Simulation summary

DFT (r2SCAN) run on La2Bi2OS4F (P-4m2) finished: cell volume = 220.9 Å³, number of formula units Z = 1
DFT (PBEsol) run on PdCuIn2 (Fm-3m) finished: unit cell volume (16 atoms) = 268.9 Å³, volume per atom = 16.81 Å³
DFT (PBEsol) run on Al5Co3 (Im-3m) finished: unit-cell volume (16 atoms) = 195.1 Å³
DFT (r2SCAN) run on Sn2O(PO4)2 (Pnma) finished: conventional cell volume = 740.0 Å³, number of atoms in the cell = 52
DFT (PBEsol) run on Ca3SeTe2 (P-6m2) finished: unit cell volume (6 atoms) = 176.6 Å³, volume per atom = 29.43 Å³
r2SCAN+rVV10 run on Ba2CaTi3O9 (P-3m1) finished: conventional cell volume (Z = 1) = 183.2 Å³, volume per atom = 12.22 Å³
DFT (PBEsol) run on URuSn (P-62m) finished: volume of the conventional unit cell (9 atoms) = 178.9 Å³
DFT (r2SCAN) run on NaLi4 (I4/m) finished: cell volume = 242.7 Å³, number of formula units Z = 2
TM run on FrK2I2Br (Cm) finished: unit cell volume (24 atoms) = 1072 Å³
DFT (PBE) run on Bi4Te2Se (R-3m) finished: unit cell volume (hexagonal axes, Z = 3) = 733.6 Å³, volume per atom = 34.93 Å³
hybrid DFT (HSE06) run on Hg6Se4TeS (Cm) finished: cell volume V (24 atoms) = 715.0 Å³, volume per atom = 29.79 Å³
BEEF-vdW run on KZnN3O6 (R3) finished: conventional cell volume (hexagonal axes) = 438.9 Å³, number of formula units Z = 3